Calculated properties

| compound | space group | theory | calculated E<sub>g</sub> [eV] |
|---|---|---|---|
| AgAuGeO<sub>2</sub> | #15 | B1WC | 1.71 |
| AgZn<sub>4</sub>Al<sub>2</sub> | #166 | DFT (r2SCAN) | 0.00 |